Within r2SCAN, Ga₂ZnAg₉ (P4/mmm) is found to have a real part of the dielectric constant at a wavelength of 633 nm of -21 and an Im(ε) at 633 nm of 6.8.
Within r2SCAN, AlRhHf (Pnma) is found to have a real part of the dielectric constant at a wavelength of 633 nm of 1.3 and an Im(ε) at 633 nm of 21.